Computed values

Q: What does r2SCAN+rVV10 give for Cs8Ga27Sb19 in R3?
A: The unit cell volume (hexagonal axes) is 4575 Å³ and the number of formula units Z is 3.

Task: estimate the DFT-r2SCAN result for AgGe3Ir4La2 in P-4m2.
Answer: unit cell volume (Z = 1) 190.6 Å³

Task: estimate the DFT-HSE06 result for spinel Ga2O4Zn in Fd-3m.
Answer: unit cell volume 579.2 Å³, number of atoms in the cell 56 and volume per atom 10.34 Å³

Task: estimate the DFT-PBE result for Co3Cu in R-3m.
Answer: unit cell volume (hexagonal axes) 133.7 Å³, number of atoms in the cell 12 and volume per atom 11.14 Å³

Q: What does DFT-PBE give for Na2LiRh3O6 in C2/m?
A: The unit cell volume is 257.3 Å³ and the number of atoms in the cell is 24.

Q: What does BEEF-vdW give for InS3Y in R3c?
A: The unit cell volume (hexagonal axes) is 738.3 Å³, the number of atoms in the cell is 30 and the volume per atom is 24.61 Å³.

Task: estimate the non-SCC DFTB (tight binding) result for α-quartz SiO2 in P3121.
Answer: unit cell volume 110.7 Å³ and number of atoms in the cell 9

Q: What does DFT-PBEsol give for HfZrCSb in P-6m2?
A: The unit cell volume is 137.7 Å³ and the number of formula units Z is 2.

Task: estimate the SCAN result for Cd2Ir in Fm-3m.
Answer: unit cell volume (12 atoms) 249.1 Å³ and volume per atom 20.76 Å³

Q: What does DFT-PBEsol give for CMn3Si in I4/mcm (remark: doubtful)?
A: The unit cell volume (20 atoms) is 203.1 Å³.

Task: estimate the DFT-PBE result for IKNiO6 in P312.
Answer: unit cell volume 135.4 Å³, number of atoms in the cell 9 and volume per atom 15.04 Å³

Task: estimate the PET-OMat-S (machine-learned potential) result for SrCoO6I in P312.
Answer: unit cell volume 122.7 Å³, number of atoms in the cell 9 and volume per atom 13.64 Å³

Task: estimate the DFT-PBEsol result for Co2CuNiSn4 in C2/m.
Answer: unit cell volume 270.7 Å³, number of formula units Z 2 and volume per atom 16.92 Å³

Q: What does DFT-PBEsol give for AsIn2Sb in P-4m2?
A: The unit cell volume is 250.9 Å³ and the number of formula units Z is 2.

Task: estimate the PET-MAD-S 1.6 (machine-learned potential) result for Ge2HfNb in R-3m.
Answer: unit cell volume (hexagonal axes) 224.3 Å³, number of atoms in the cell 12 and volume per atom 18.69 Å³

Task: estimate the r2SCAN+rVV10 result for B2O6PbTi in R-3.
Answer: unit cell volume (hexagonal axes) 338.1 Å³ and number of atoms in the cell 30